DFT results

Q: What does r2SCAN give for Zn$_{4}$Ga$_{3}$Al$_{4}$ in Amm2?
A: The volume is 16.5 Å³/atom.

Task: estimate the PET-OMat-S (machine-learned potential) result for the (010) surface of PuNiC2 in Amm2 (4.5 Å film).
Answer: surface energy 1.84 J/m2

Q: What does HSE06 give for K$_{2}$SnSeTe in P2$_{1}$/m (+0.75% uniaxial strain parallel to [010])?
A: The calculated band gap is 1.23 eV.

Q: What does r2SCAN+rVV10 give for S$_{0.73}$Sb$_{0.27}$ glass (remark: a learned potential made the glass; its conductivities tend to be high)?
A: The Cahill-Pohl minimum thermal conductivity at 300 K is 0.33 W/(m K), the Cahill-Pohl minimum thermal conductivity at high temperature is 0.33 W/(m K), the longitudinal speed of sound is 2.56 km/s and the transverse speed of sound is 1.41 km/s.

Q: What does r2SCAN give for La$_{3}$AuIn$_{3}$Ge$_{2}$ in P$\bar{6}$2m?
A: The volume is 25.5 Å³/atom.

Q: What does rMS-RPBEl give for V$_{2}$W$_{2}$B$_{3}$C in Cm (remark: doubtful: it includes the strain energy of another functional's geometry)?
A: The energy of mixing from VWB2 and VWC2 in the Amm2 structure is 114.1 meV/atom.

Task: estimate the r2SCAN result for Ag$_{3}$Au$_{2}$Zn$_{4}$ in C2/m.
Answer: plasma frequency 8.51 eV, rms Fermi velocity 13.3 ×10⁵ m/s, resistivity times mean free path 9.27 ×10⁻¹⁶ Ω m², lowest plasma frequency 7.72 eV, highest plasma frequency 8.89 eV and resistivity times mean free path along best axis 8.62 ×10⁻¹⁶ Ω m²

Q: What does PBE0 give for gillespite I (BaFeSi$_{4}$O$_{10}$)?
A: The formation energy is -2.84 eV/atom.

Q: What does PET-OMAD-S (machine-learned potential) give for Zn$_{2}$PBr in P$\bar{4}$m2?
A: The lowest optical phonon at the zone centre (negative if imaginary) is 68.90 cm⁻¹.

Q: What does r2SCAN+SOC give for holes in Na2CrO4 in Cmcm?
A: The highest power factor over relaxation time (300 K) is 9.4 ×10¹⁰ W/(m K² s), the highest power factor over relaxation time (600 K) is 18 ×10¹⁰ W/(m K² s) and the highest power factor over relaxation time (900 K) is 19 ×10¹⁰ W/(m K² s).

Q: What does r2SCAN+U+rVV10 give for RbInCrBr$_{6}$ in P312?
A: The distance to the next valence band of its spin is 2.28 eV.

Task: estimate the r2SCAN shifted to the HSE06 gap result for Ac2Pu2O7 in Fd-3m.
Answer: onset of direct absorption at 10 per μm 3.60 eV, direct absorption at 589 nm 0.00 per μm and efficiency of an ideal solar cell 0.5 μm thick by direct absorption 2.4 %

Q: What does HSE06 give for Al on Zn's site next to In on Zn's site in zinc-blende ZnSe in F-43m (remark: shallow levels aren't counted)?
A: The highest stable charge is 2 e and the lowest stable charge is 0 e.

Q: What does PET-OMat-S (machine-learned potential) give for Sn6STe5 in P-3m1 (at 1 GPa)?
A: The lowest optical phonon at the zone centre (negative if imaginary) is -28.05 cm⁻¹.

Task: estimate the r2SCAN+U+rVV10 result for the (100) surface of C14H28CoN2O12 in P-1 (ending in H over C).
Answer: outer atoms move out from slab middle (H) 0.06 Å

Q: What does r2SCAN give for BaPdAuGe2 in P4/nmm?
A: The absorption of a small sphere in water (400 to 700 nm) is 28 μm²/μm³ and the absorption of a small sphere in water (700 to 1350 nm) is 6.0 μm²/μm³.

Task: estimate the PET-OMat-S (machine-learned potential) result for In2AlP2As in Cm (remark: without LO-TO splitting).
Answer: highest zone-center phonon 404 cm-1

Q: What does r2SCAN+rVV10 with HSE06 band edges give for HfO$_{2}$ (010) [Pbca] deposited on rhombohedral GeSb$_{2}$Te$_{4}$ (0001)?
A: The valence offset (film less substrate) is -3.51 eV.

Q: What does rev-vdW-DF2 give for Ge$_{2}$MnTe$_{4}$ in R$\bar{3}$m ((0001)-plane biaxial strain: +0.5%) (remark: doubtful)?
A: The energy relative to the unstrained cell is 0.272 meV/atom.

Q: What does r2SCAN give for SrNiAuP in P4/nmm?
A: The interband ε2 (3 eV) is 5.8 and the interband ε2 (5 eV) is 5.5.

Task: estimate the r2SCAN+rVV10 with HSE06 band edges result for a Li-for-Cd substitution (Li$_\text{Cd}$) in Mg$_{3}$CdTe$_{4}$ in P$\bar{4}$3m (remark: further charges may be stable).
Answer: zero phonon line (electron capture at charge 0) 2.17 eV, relaxation energy (electron capture at charge 0) 0.56 eV, mean phonon energy (electron capture at charge 0) 23 meV, lower bound on the Huang Rhys factor (electron capture at charge 0) 24.9, classical barrier to nonradiative capture (electron capture at charge 0) 1.14 eV and emission peak if radiative (electron capture at charge 0) 1.60 eV

Task: estimate the r2SCAN+rVV10 shifted to the HSE06 gap result for CoPt$_{3}$O$_{8}$ in R$\bar{3}$m.
Answer: refractive index at long wavelengths 2.80, electronic permittivity 7.82, refractive index at 589 nm 3.81, birefringence at long wavelengths 0.876, birefringence at 589 nm 2.001 and onset of direct absorption at 1 per μm 2.16 eV

Task: estimate the r2SCAN result for Ta$_{2}$VWRe$_{4}$ in R$\bar{3}$m.
Answer: magnetic moment 0.00 μB/atom

Task: estimate the r2SCAN result for TaAl28 in I-43m.
Answer: reflectance (450 nm) 87 %, reflectance (550 nm) 87 %, reflectance (633 nm) 87 % and reflectance (650 nm) 87 %

Task: estimate the r2SCAN result for CoFe3N4 in P-43m.
Answer: density 5.52 g/cm³, energy above competing phases 80 meV/atom, cohesive energy 4.79 eV/atom and states at Fermi level 0.23 per eV per atom

Task: estimate the r2SCAN+U result for MgNiPdF6 in P42nm (at 300 K).
Answer: frequency below which heat is carried in 100 nm grains (50%) 83 cm-1 and frequency below which heat is carried in 100 nm grains (90%) 191 cm-1

Q: What does r2SCAN give for Ba$_{6}$Mg$_{15}$In$_{8}$ in Fm$\bar{3}$m?
A: The field gradient Vzz (Ba) is 8.70 ×10²¹ V/m², the field gradient's asymmetry (Ba) is 0.00, the quadrupole coupling size (Ba) is 49.7 MHz, the highest NQR line (Ba) is 24.8 MHz, the field gradient Vzz (In) is -1.89 ×10²¹ V/m² and the field gradient's asymmetry (In) is 0.00.

Q: What does r2SCAN give for Y$_{4}$ScAg in P4/mmm?
A: The nearest neighbours (Y–Ag) is 3.15 Å and the nearest neighbours (Y–Sc) is 3.44 Å.

Task: estimate the r2SCAN+rVV10 result for Al (111)/Ti-terminated PbTiO$_{3}$ (100) (tetragonal perovskite type) (remark: this method failed its lab check).
Answer: work of separation 1.21 J/m², work of adhesion (at most twice the metal's surface energy) 1.21 J/m² and contact angle 80 degrees

Task: estimate the r2SCAN+rVV10 result for C$_{8}$H$_{8}$Cl$_{2}$CuN$_{4}$O$_{8}$ in C2/c.
Answer: mean Bader charge (Cu) 1.17 e, mean Bader charge (C) 0.57 e, mean Bader charge (O) -1.06 e, mean Bader charge (N) -1.31 e, mean Bader charge (H) 0.17 e and mean Bader charge (Cl) 3.33 e

Q: What does r2SCAN give for MgB$_{2}$SeS$_{3}$ in Cm?
A: The mean distance from S to its 2 nearest neighbours is 1.929 Å and the mean distance from Se to its 2 nearest neighbours is 2.079 Å.

Task: estimate the r2SCAN result for V$_{3}$Cr$_{2}$Ga in P4/mmm.
Answer: mean Bader basin volume (V) 11.7 Å³, mean Bader basin volume (Cr) 14.0 Å³ and mean Bader basin volume (Ga) 16.8 Å³